Calculated properties

According to DFT-PBEsol, Cu2P2Zr in P-3m1 (species: S, start: crystal) has an exothermicity of reaction with solid S of 0.89 eV per S atom and a weight gain in the first step of sulfur uptake of 11.4 %.